First-principles data

| Crystal | Symmetry | System | Functional | Remark | Result |
|---|---|---|---|---|---|
| ZnSnAsP | R3m | - | DFT (r2SCAN) | - | mean net atomic charge of Zn from Bader analysis 0.65 e; mean net atomic charge of Sn from Bader analysis 0.84 e; mean net atomic charge of As from Bader analysis -0.66 e; mean net atomic charge of P from Bader analysis -0.83 e |
| rhombohedral Al54AsN53 | No. 146 | - | hybrid DFT (HSE06) | - | computed electronic band gap Eg with SOC included 4.51 eV |
| M-GdNbO4 | - | at T = 600 K | DFT (r2SCAN) | - | frequency at 50% cumulative lattice thermal conductivity 72 cm^-1; frequency at 90% cumulative lattice thermal conductivity 385 cm^-1 |
| hexagonal NaZnAsO4 | No. 173 | - | hybrid DFT (HSE06) | - | computed energy band gap 4.96 eV |
| RhTe6I3 | R-3c | - | r2SCAN and r2SCAN+rVV10 | - | largest ωLO among the polar modes 202 cm^-1 |
| half-Heusler NbCoGe | - | (110) face, 18.0 Å thick layer | hybrid DFT (HSE06) | doubtful: it includes the strain energy of another functional's geometry | surface energy 2.76 J m⁻² |
| W2Rh3Zn | P4/mmm | (110) surface, 5.9 Å film | hybrid DFT (HSE06) | - | N(E) within ~0.2 eV of EF 0.522 states/eV per atom |
| Ba5As2OS | Cmc21 | holes | HSE06 + SOC | - | thermoelectric power at 900 K and a carrier density of 1e+18 cm⁻³ 562 uV/K; thermoelectric power at 900 K and a carrier density of 1e+19 cm⁻³ 371 uV/K; thermoelectric power at 900 K and a carrier density of 1e+20 cm⁻³ 186 uV/K; thermoelectric power at 900 K and a carrier density of 1e+21 cm⁻³ 71 uV/K |
| rhombohedral NaLi2Sb | No. 160 | - | hybrid DFT (HSE06) | without LO-TO splitting | maximum zone-center phonon frequency (no LO-TO splitting) 392 cm^-1 |
| C18H8N4Se2 | C2/m | - | r2SCAN+D3(BJ) | - | V/N 10.5 Å3/atom |
| Fe12NiGe3 | Pm-3m | - | DFT (r2SCAN) | - | nickel site moment 0.54 μ_B; germanium site moment -0.08 μ_B |
| TiW5 | Cmmm | (110) surface, ending in half a plane of Ti over W | DFT (r2SCAN) | - | E_vac − EF 3.89 eV |